Simulation summary

Compound  Space group  Case  Method  Migration barrier in all three directions [eV]
Ca₂MnSbO₆  P2₁/m  calcium vacancy (V_{Ca}) diffusion, ion charge: 2, path: the easiest that leads in all three directions  r2SCAN+U on a learned potential's paths  3.49
Co2B  I4/mcm  Co migration by the vacancy mechanism, path: the easiest that leads in all three directions  r2SCAN on a learned potential's paths  1.84